Computed values

| compound | symmetry | method | result |
|---|---|---|---|
| Ga3O7P | No. 160 | DFT-r2SCAN | highest linear electro-optical (Pockels) coefficient 1.04 pm/V; max. electro-optic FOM (n³r) 5.97 pm/V; maximum n³r/ε with ε along the applied field 0.69 pm/V |
| InSe3 | No. 1 | r²SCAN and r²SCAN+rVV10 | highest linear electro-optical (Pockels) coefficient 9.59 pm/V; max. electro-optic FOM (n³r) 213 pm/V; maximum n³r/ε with ε along the applied field 22.7 pm/V |
| Ca3Ga4O9 | No. 35 | DFT-r2SCAN | highest linear electro-optical (Pockels) coefficient 1.01 pm/V; max. electro-optic FOM (n³r) 5.98 pm/V; maximum n³r/ε with ε along the applied field 0.73 pm/V |
| Tl3VS4 | I-43m | r²SCAN and r²SCAN+rVV10 | highest linear electro-optical (Pockels) coefficient 1.77 pm/V; max. electro-optic FOM (n³r) 36.0 pm/V; maximum n³r/ε with ε along the applied field 1.86 pm/V; RI 2.729 |
| NaInBr4 | P212121 | r²SCAN and r²SCAN+rVV10 | highest linear electro-optical (Pockels) coefficient 0.89 pm/V; max. electro-optic FOM (n³r) 5.25 pm/V; maximum n³r/ε with ε along the applied field 0.76 pm/V |
| Cd3HgTe4 | No. 215 | r²SCAN and r²SCAN+rVV10 | highest linear electro-optical (Pockels) coefficient 10.8 pm/V; max. electro-optic FOM (n³r) 282 pm/V; maximum n³r/ε with ε along the applied field 21.3 pm/V; RI 2.961 |
| zincblende MgTe | - | r²SCAN and r²SCAN+rVV10 | highest linear electro-optical (Pockels) coefficient 1.50 pm/V; max. electro-optic FOM (n³r) 16.6 pm/V; maximum n³r/ε with ε along the applied field 2.31 pm/V; RI 2.227 |
| Cu2CdSiSe2S2 | Fmm2 | DFT-r2SCAN | highest linear electro-optical (Pockels) coefficient 2.96 pm/V; max. electro-optic FOM (n³r) 62.9 pm/V; maximum n³r/ε with ε along the applied field 6.06 pm/V |
| Be3BrLi4O12P3 sodalite | - | DFT-r2SCAN | highest linear electro-optical (Pockels) coefficient 0.42 pm/V; max. electro-optic FOM (n³r) 1.64 pm/V; maximum n³r/ε with ε along the applied field 0.32 pm/V; RI 1.572 |
| FPS3 | No. 7 | r²SCAN and r²SCAN+rVV10 | highest linear electro-optical (Pockels) coefficient 13.5 pm/V; max. electro-optic FOM (n³r) 110 pm/V; maximum n³r/ε with ε along the applied field 22.6 pm/V |
| MgTe2Zn | No. 160 | r²SCAN and r²SCAN+rVV10 | highest linear electro-optical (Pockels) coefficient 3.44 pm/V; max. electro-optic FOM (n³r) 55.6 pm/V; maximum n³r/ε with ε along the applied field 6.21 pm/V |
| ScNbNi2Sn2 | R3m | DFT-r2SCAN | highest linear electro-optical (Pockels) coefficient 2.30 pm/V; max. electro-optic FOM (n³r) 205 pm/V; maximum n³r/ε with ε along the applied field 7.92 pm/V |
| GeHg2Se4 | No. 82 | r²SCAN and r²SCAN+rVV10 | highest linear electro-optical (Pockels) coefficient 11.0 pm/V; max. electro-optic FOM (n³r) 329 pm/V; maximum n³r/ε with ε along the applied field 16.9 pm/V |
| defect chalcopyrite CdGa2Se4 | - | r²SCAN and r²SCAN+rVV10 | highest linear electro-optical (Pockels) coefficient 4.32 pm/V; max. electro-optic FOM (n³r) 73.7 pm/V; maximum n³r/ε with ε along the applied field 7.54 pm/V |
| Ba2NdAlO5 | P21 | DFT-r2SCAN | highest linear electro-optical (Pockels) coefficient 5.73 pm/V; max. electro-optic FOM (n³r) 40.8 pm/V; maximum n³r/ε with ε along the applied field 1.31 pm/V |
| LuO12Y7 | No. 24 | DFT-r2SCAN | highest linear electro-optical (Pockels) coefficient 0.15 pm/V; max. electro-optic FOM (n³r) 1.12 pm/V; maximum n³r/ε with ε along the applied field 0.09 pm/V |
| S3SeW2 | No. 6 | r²SCAN and r²SCAN+rVV10 | highest linear electro-optical (Pockels) coefficient 0.83 pm/V; max. electro-optic FOM (n³r) 27.5 pm/V; maximum n³r/ε with ε along the applied field 2.06 pm/V |